Simulation summary

At the r2SCAN shifted to the HSE06 gap level, Ac(CN₂)F [P2₁/m] shows a direct absorption onset at α = 1 μm⁻¹ of 5.14 eV, a calculated energy difference ΔE (absorption onset minus band gap) of 0.45 eV, a direct absorption onset at α = 10 μm⁻¹ of 5.64 eV, a 589 nm absorption coefficient due to k-conserving transitions of 0.00 per μm and a theoretical maximum power conversion efficiency of a 0.5 μm thick solar cell from direct absorption of 0.0 %.